First-principles data

formula; space group; theory; result
orthorhombic ordered Sn0.5Ge0.5S; Cmc21; rev-vdW-DF2; cell volume (16 atoms) 371.8 Å³
tetragonal TiRu4Ta3; I4/mmm; PBEsol; volume of the conventional unit cell (Z = 2) 242.5 Å³
rhombohedral Na6Cd2O8; R3m; r²SCAN; unit-cell volume (hexagonal axes, Z = 3) 615.8 Å³
orthorhombic Ir6TiHf3; Amm2; PBEsol; "cell volume V 323.1 Å³; number of formula units Z 2"
orthorhombic In2CaO4; Cmcm; PBEsol; cell volume (28 atoms) 352.4 Å³
orthorhombic TiY2CaO6; Cmcm; r²SCAN; "unit cell volume (Z = 4) 526.8 Å³; volume per atom 13.17 Å³"
cubic AlGaCuNi; F-43m; PBEsol; unit cell volume (Z = 4) 196.3 Å³
Ni; I4/mmm; MACE-MPA-0 (machine-learned potential); volume of the unit cell (2 atoms) 21.89 Å³
orthorhombic Cs2Sb; Pnma; rVV10; "unit cell volume 1161 Å³; number of atoms in the cell 24; volume per atom 48.36 Å³"
orthorhombic Ag2GeS3; Imm2; PBEsol; "volume of the conventional unit cell 259.8 Å³; number of formula units Z 2; volume per atom 21.65 Å³"
hexagonal ReWC; P63mc; r²SCAN; "unit cell volume 71.82 Å³; number of formula units Z 2; volume per atom 11.97 Å³"
tetragonal LiPd2Pt; P4/mmm; r²SCAN; "conventional cell volume 56.92 Å³; number of formula units Z 1"
monoclinic Ni5Zr; C2/m; GAM; "volume of the conventional unit cell 151.3 Å³; number of formula units Z 2"
tetragonal TaAlO4; P-4m2; PW91; unit cell volume (Z = 1) 60.49 Å³
orthorhombic PtRhMo2; Pmm2; MACE-MPA-0 (machine-learned potential); "unit cell volume 59.93 Å³; number of formula units Z 1"
cubic SrRb3; Pm-3m; r²SCAN; cell volume V (Z = 1) 330.3 Å³